First-principles data

With DFT-r2SCAN, we obtain for silver antimonide (Ag2Sb) in Fm-3m, No. 225 a density of states N(E) averaged over approximately EF ± 0.2 eV of 0.386 states/eV per atom and an avg. Fermi velocity vF of 9.086 10⁵ m/s. Calculations on Fe7InN2 in Fm-3m (-0.75% biaxial strain in the (001) plane) with DFT-HSE06 yield a density of states N(E) averaged over approximately EF ± 0.2 eV of 0.255 states/eV per atom, a spin polarization near the Fermi level of -37.73 % and a highest spin magnetic moment among all atomic sites of 3.148 μB. With SG4, we obtain for platinum lead phosphide (Pt5PbP) in P4/mmm, No. 123 (ε_biax = +2.4% in the (110) plane) a density of states N(E) averaged over approximately EF ± 0.2 eV of 0.391 states/eV per atom, a strain-induced change in total energy of 21.32 meV per atom and a mean biaxial stress (tension positive) of 8.470 GPa. With DFT-HSE06, we obtain for the Nb-Cr-Co compound NbCrCo in Imma, No. 74 (pressurized to 12 GPa) a density of states N(E) averaged over approximately EF ± 0.2 eV of 0.616 states/eV per atom. Calculations on rutile RuO2 (ε_biax = +1% in the (110) plane) with HISS yield a density of states N(E) averaged over approximately EF ± 0.2 eV of 0.108 states/eV per atom. Calculations on palladium germanide (PdGe2) in Pnnm, No. 58 with DFT-HSE06 yield a density of states N(E) averaged over approximately EF ± 0.2 eV of 0.307 states/eV per atom. Calculations on Ge3Si4C3 in Cm, No. 8 (pressurized to 16 GPa) with DFT-HSE06 (remark: doubtful: the k-mesh, or the interpolation on it, may be too coarse) yield a density of states N(E) averaged over approximately EF ± 0.2 eV of 0.091 states/eV per atom. Calculations on Ta3Ge2Si4 in C222, No. 21 with LAK yield a density of states N(E) averaged over approximately EF ± 0.2 eV of 0.323 states/eV per atom.